- trigonal Ca2YSe3 in P-3m1, No. 164: r2SCAN+rVV10 modulus of rigidity (G) 42.1 GPa, Young's modulus E 103 GPa, Poisson ratio 0.23, density 4.53 g/cm3, hydrostatic bulk modulus 63.8 GPa, universal elastic anisotropy index 0.86
- tetragonal K2HgO2 in I4/mmm, No. 139: DFT-r2SCAN modulus of rigidity (G) 15.7 GPa, Young's modulus E 40.8 GPa, Poisson ratio 0.30, density 4.87 g/cm3, hydrostatic bulk modulus 31.5 GPa, universal elastic anisotropy index 1.3
- triclinic C14H30N2O14 in P-1, No. 2: r2SCAN+rVV10 modulus of rigidity (G) 7.7 GPa, Young's modulus E 20.7 GPa, Poisson ratio 0.34, density 1.59 g/cm3, hydrostatic bulk modulus 18.2 GPa, universal elastic anisotropy index 3.6
- monoclinic Ag2SiS3 in P2_1/c, No. 14: DFT-r2SCAN modulus of rigidity (G) 13.8 GPa, Young's modulus E 37.3 GPa, Poisson ratio 0.35, density 4.38 g/cm3, hydrostatic bulk modulus 41.3 GPa, universal elastic anisotropy index 0.19; vs lab value: density 4.3988 g/cm³ (monoclinic, calculated from X-ray cell)
- monoclinic SrPd2F8 in C2/m, No. 12: DFT-r2SCAN modulus of rigidity (G) 13.7 GPa, Young's modulus E 36.6 GPa, Poisson ratio 0.33, density 4.53 g/cm3, hydrostatic bulk modulus 22.8 GPa, universal elastic anisotropy index 14
- orthorhombic Mg3RhCu in Cmcm, No. 63: DFT-r2SCAN modulus of rigidity (G) 36.0 GPa, Young's modulus E 93.0 GPa, Poisson ratio 0.29, density 4.90 g/cm3, hydrostatic bulk modulus 72.2 GPa, universal elastic anisotropy index 3.2
- orthorhombic Hf5Sn2 in Cmcm, No. 63: DFT-r2SCAN modulus of rigidity (G) 44 GPa, Young's modulus E 116 GPa
- trigonal TaRu8Rh19 in P3m1, No. 156: DFT-r2SCAN modulus of rigidity (G) 154 GPa, Young's modulus E 393 GPa
- monoclinic Sc3Ag4Al2 in C2/m, No. 12: DFT-r2SCAN modulus of rigidity (G) 39.7 GPa, Young's modulus E 103 GPa, Poisson ratio 0.30, density 6.07 g/cm3, hydrostatic bulk modulus 81.1 GPa, universal elastic anisotropy index 0.54
- orthorhombic MgFe2O2(BO3) in Pbam, No. 55: r2SCAN+U modulus of rigidity (G) 77.4 GPa, Young's modulus E 202 GPa, Poisson ratio 0.31, density 4.28 g/cm3, hydrostatic bulk modulus 171 GPa, universal elastic anisotropy index 0.76
- TiGeO4 in P-421m: r2SCAN+rVV10 modulus of rigidity (G) 131 GPa, Young's modulus E 334 GPa
- rhombohedral Ca2Mg2Zn15 in R-3m, No. 166: DFT-r2SCAN modulus of rigidity (G) 43.4 GPa, Young's modulus E 109 GPa, Poisson ratio 0.25, density 5.90 g/cm3, hydrostatic bulk modulus 72.2 GPa, universal elastic anisotropy index 0.14
- TaW in Cmme: DFT-r2SCAN modulus of rigidity (G) 96.5 GPa, Young's modulus E 257 GPa, Poisson ratio 0.33, density 18 g/cm3, hydrostatic bulk modulus 253 GPa, universal elastic anisotropy index 0.18
- tetragonal Ca2NiF6 in P4_2/mnm, No. 136: r2SCAN+U modulus of rigidity (G) 28.9 GPa, Young's modulus E 77.9 GPa, Poisson ratio 0.35, density 3.30 g/cm3, hydrostatic bulk modulus 85.0 GPa, universal elastic anisotropy index 2.7
- Al2SbAs in I-42d: r2SCAN+rVV10 modulus of rigidity (G) 37.8 GPa, Young's modulus E 95.3 GPa, Poisson ratio 0.26, density 4.04 g/cm3, hydrostatic bulk modulus 66.4 GPa, universal elastic anisotropy index 0.50
- orthorhombic Ca3Mg2In3 in Immm, No. 71: DFT-r2SCAN modulus of rigidity (G) 26.7 GPa, Young's modulus E 64.4 GPa, Poisson ratio 0.21, density 4.03 g/cm3, hydrostatic bulk modulus 35.6 GPa, universal elastic anisotropy index 0.69
- wurtzite CdTe in P63mc: r2SCAN+rVV10 modulus of rigidity (G) 13 GPa, Young's modulus E 36 GPa; vs lab value: CdTe (F-43m): shear modulus 14 GPa (polycrystal, 298 K); CdTe (zincblende, F-43m): Young's modulus 37 GPa
- trigonal Ti2Ni3CuAl2 in P3m1, No. 156: DFT-r2SCAN modulus of rigidity (G) 77.2 GPa, Young's modulus E 200 GPa, Poisson ratio 0.30, density 6.10 g/cm3, hydrostatic bulk modulus 163 GPa, universal elastic anisotropy index 0.33
- Th3P4-type Th3As4: DFT-r2SCAN modulus of rigidity (G) 55 GPa, Young's modulus E 140 GPa
- PaCoGe in P63mc: DFT-r2SCAN modulus of rigidity (G) 41 GPa, Young's modulus E 114 GPa
- monoclinic ordered W0.25Mo0.75 in Cm, No. 8: DFT-r2SCAN modulus of rigidity (G) 137 GPa, Young's modulus E 353 GPa, Poisson ratio 0.29, density 12.5 g/cm3, hydrostatic bulk modulus 284 GPa, universal elastic anisotropy index 0.20
- tetragonal NiAsO4 in I4_1md, No. 109: r2SCAN+U modulus of rigidity (G) 93.9 GPa, Young's modulus E 242 GPa, Poisson ratio 0.29, density 5.85 g/cm3, hydrostatic bulk modulus 177 GPa, universal elastic anisotropy index 2.4
- monoclinic Y6NiSe3S2 in C2/m, No. 12: DFT-r2SCAN modulus of rigidity (G) 48.2 GPa, Young's modulus E 119 GPa, Poisson ratio 0.23, density 5.37 g/cm3, hydrostatic bulk modulus 73.6 GPa, universal elastic anisotropy index 0.40
- Hf3FeCo8 in R3m: DFT-r2SCAN modulus of rigidity (G) 78.0 GPa, Young's modulus E 205 GPa, Poisson ratio 0.31, density 11.2 g/cm3, hydrostatic bulk modulus 185 GPa, universal elastic anisotropy index 0.79